DFT results

indium cobalt nickel antimonide In2CoNiSb2 (R3m, no. 160), ε_biax = -1% in the (10-10) plane; PBEsol+DMFT; electronic specific heat coefficient: 5.646 mJ/(mol K²)
α-NaFeO2 (R-3m); r²SCAN+U; vibrational entropy at 50 K: 2.0 J/(mol K); vibrational entropy at 100 K: 12.8 J/(mol K); vibrational entropy at 200 K: 45.2 J/(mol K); vibrational entropy at 298 K: 74.4 J/(mol K); vibrational entropy at 600 K: 136.0 J/(mol K); vibrational entropy at 1000 K: 185.2 J/(mol K) [experiment: standard entropy 88 J/(mol K) (trigonal, 298 K)]
Sc-Zr-Ni compound Sc4ZrNi5 (P4/mmm, no. 123); r2SCAN; E_above_hull: 28 meV per atom; atomisation energy per atom: 4.94 eV atom⁻¹; density of states at the Fermi energy: 0.73 per eV per atom; γ_bare: 17.2 mJ/(mol K²); density ρ: 5.93 g/cm^3
terbium ruthenium germanide Tb3Ru2Ge3 (Cmcm, no. 63); r2SCAN; E_above_hull: 18 meV per atom; density of states at the Fermi energy: 0.40 per eV per atom; γ_bare: 7.60 mJ/(mol K²); density ρ: 9.24 g/cm^3
Cu-Ga-Sn compound CuGaSn (F-43m, no. 216); r2SCAN; E_above_hull: 81 meV per atom; atomisation energy per atom: 3.33 eV atom⁻¹; density of states at the Fermi energy: 0.33 per eV per atom; γ_bare: 2.31 mJ/(mol K²); density ρ: 7.39 g/cm^3; E_form (SOC): 0.005 eV atom⁻¹
LiNbO3-type ZnTiO3 (R3c, no. 161); r2SCAN; Cv (T = 50 K): 11.5 J/(mol K); Cv (T = 100 K): 37.0 J/(mol K); Cv (T = 200 K): 76.0 J/(mol K); Cv (T = 298 K): 96.0 J/(mol K); Cv (T = 600 K): 116.0 J/(mol K); Cv (T = 1000 K): 121.5 J/(mol K)
actinium iridium boride Ac2Ir5B4 (Fmmm, no. 69); r2SCAN; E_above_hull: 2 meV per atom; atomisation energy per atom: 6.85 eV atom⁻¹; density of states at the Fermi energy: 0.22 per eV per atom; γ_bare: 5.7 mJ/(mol K²); density ρ: 14.64 g/cm^3; E_form (SOC): -0.705 eV atom⁻¹
indium aluminum antimonide InAl2Sb3 (I-4m2, no. 119); PET-OMAD-S (machine-learned potential); lowest zone-center optical phonon frequency (negative if imaginary): 47.32 1/cm; direction-averaged CLTE at room temperature: 2.628 ×10⁻⁶ K⁻¹; Grüneisen parameter at room temperature: 0.293; constant-pressure heat capacity at room temperature: 139.86 J/(mol K); entropy S at T = 298.15 K: 222.00 J/(mol K)
Ba2Ag2HfSe5 (C2/m); r²SCAN+rVV10; vibrational entropy at 50 K: 82 J/(mol K); vibrational entropy at 100 K: 196 J/(mol K); vibrational entropy at 200 K: 349 J/(mol K); vibrational entropy at 298 K: 444 J/(mol K); vibrational entropy at 600 K: 616 J/(mol K); vibrational entropy at 1000 K: 743 J/(mol K)
barium cobalt germanide BaCoGe (Cmme, no. 67); r²SCAN+rVV10; E_above_hull: 138 meV per atom; atomisation energy per atom: 4.12 eV atom⁻¹; density of states at the Fermi energy: 0.49 per eV per atom; γ_bare: 3.45 mJ/(mol K²); density ρ: 5.36 g/cm^3
yttrium molybdenum antimonide Y6MoSb2 (P-62m, no. 189), (10-10)-oriented surface, 21.0 Å thick; PBEsol+DMFT; electronic specific heat coefficient: 15.012 mJ/(mol K²)
V-Co-Ir compound V2Co3Ir3 (Pmmm, no. 47); r2SCAN; E_above_hull: 81 meV per atom; atomisation energy per atom: 5.90 eV atom⁻¹; density of states at the Fermi energy: 0.47 per eV per atom; γ_bare: 8.80 mJ/(mol K²); density ρ: 14.19 g/cm^3; E_form (SOC): -0.288 eV atom⁻¹
VRuPt3 (C2/m); r2SCAN; E_above_hull: 95 meV per atom; atomisation energy per atom: 5.93 eV atom⁻¹; density of states at the Fermi energy: 0.81 per eV per atom; γ_bare: 9.60 mJ/(mol K²); density ρ: 16.94 g/cm^3; E_form (SOC): -0.320 eV atom⁻¹
Sc-Mg-Zr-Al compound ScMgZrAl (F-43m, no. 216); r2SCAN; E_above_hull: 71 meV per atom; atomisation energy per atom: 4.00 eV atom⁻¹; density of states at the Fermi energy: 0.58 per eV per atom; γ_bare: 5.48 mJ/(mol K²); density ρ: 3.82 g/cm^3
V2Rh3 (Immm), at 16 GPa; PBEsol+DMFT; electronic specific heat coefficient: 14.610 mJ/(mol K²)
YFeSn3 (Cmmm); r2SCAN; E_above_hull: 169 meV per atom; atomisation energy per atom: 3.93 eV atom⁻¹; density of states at the Fermi energy: 0.45 per eV per atom; γ_bare: 5.35 mJ/(mol K²); density ρ: 6.90 g/cm^3; E_form (SOC): -0.215 eV atom⁻¹